| Formula | Symmetry | Method | me* along a [m_0] | Electron effective mass along the c axis [m_0] | Effective mass of electrons along the crystallographic b axis [m_0] |
|---|---|---|---|---|---|
| C12H14Cl2N2 | Pnnm | r2SCAN+rVV10 | 3.5 | 4.8 | 9.6 |